| Crystal | Symmetry | System | Theory | Remark | Result |
|---|---|---|---|---|---|
| NaAgPuSe₃ | Cmcm, No. 63 | - | r2SCAN+rVV10 | - | electron effective mass for density of states calculations 6.8 m₀; conduction-band effective DOS at 300 K 4.5e+20 cm^-3; energy offset of the next same-spin conduction band 0.00 eV; hole effective mass 1.9 m₀; m_dh* 2.9 m₀; effective density of states at the valence band edge at 300 K 1.2e+20 cm^-3 |
| Zn₂OS | I4̄2d, No. 122 | - | DFT-r2SCAN | - | wavenumber of the most intense Raman band 204 1/cm; percent area of the most intense Raman band 63; Raman efficiency dS/dΩ of the most intense line 200 ×10⁻⁹ per cm per sr; Raman efficiency summed over all modes 310 ×10⁻⁹ per cm per sr; ⟨ε_∞⟩ 5.16 |
| Lu₂Fe₃Ru | P6₃/mmc, No. 194 | double counting: fixed, kelvin: 600 | PBEsol+DMFT at 600 K with a fixed double counting, paramagnetic | - | paramagnetic DMFT band gap 0.0 eV; DMFT mass enhancement 1/Z 2.20; linear specific-heat coefficient γ (DMFT, per f.u.) 62.8 mJ/(mol K²); DMFT long-time local moment along one axis in the paramagnetic state, maximum over sites 1.00 Bohr magnetons; largest instantaneous local magnetic moment along one axis from DMFT 2.06 Bohr magnetons |
| Mg₅Ag₆Sn | Cmmm, No. 65 | 119Sn Mössbauer parameters | DFT-r2SCAN | - | Sn Mössbauer shift δ (w.r.t. CaSnO₃ or SnO₂) 1.90 mm/s; Sn quadrupole splitting -0.16 mm/s; electric field gradient V_zz at Sn 1.85 ×10²¹ V/m²; η_Q(Sn) 0.69 |
| H4GeNBr3 | R3 | - | r2SCAN+D3(BJ) | doubtful: two programs disagree under rev-vdW-DF2 | calculated E_g 2.11 eV |
| La5Si3 on Si(001), with segregated Li | - | - | DFT-r2SCAN | - | γ_int -0.02 J m-2 |
| MnAs2Se4 | C2/m | - | r2SCAN+rVV10 | - | mean Bader basin volume V_Bader of Mn 12.2 Å^3; mean Bader basin volume V_Bader of As 19.5 Å^3; mean Bader basin volume V_Bader of Se 28.7 Å^3 |
| Ba₆AlSb₂ | P6̄2m, No. 189 | - | r2SCAN+rVV10 | - | unsigned quadrupole coupling constant (QCC) of Sb 44.9 MHz; highest-frequency Sb NQR line 13.5 MHz |
| Ca₅Ga₂Bi | I4/mcm, No. 140 | - | DFT-r2SCAN | - | magnetization M 0.12 μB per atom |
| HfTeSe4 | C2/m | - | r2SCAN+rVV10 | - | bulk modulus B 32 GPa |
| MgZrAu₂Zn₂ | P3̄m1, No. 164 | - | DFT-r2SCAN | - | average interband contribution to Im(ε) in the 800–2500 nm range 24 |
| Sc₄MnRh₅ | P4/mmm, No. 123 | - | DFT-r2SCAN | - | number of electrons in occupied 3d states per Sc atom 1.8; occupied Sc 3d band center relative to the Fermi level -2.56 eV; number of electrons in occupied 3d states per Mn atom 5.5; occupied Mn 3d band center relative to the Fermi level -2.73 eV; number of electrons in occupied 4d states per Rh atom 8.4; occupied Rh 4d band center relative to the Fermi level -2.69 eV |